DFT results

Compound; Space group; Functional; Result
GeSi₂; P3m1; DFT-PBE; cell volume (6 atoms) 128.4 Å³
ZrV₃C₄; Pm3̄m; DFT-PBEsol; cell volume (8 atoms) 78.27 Å³
Co₂₄Pt₅; I4̄3m; DFT-r2SCAN; cell volume (58 atoms) 674.5 Å³
Y₂CoIn; P4/mmm; DFT-r2SCAN; cell volume (8 atoms) 185.0 Å³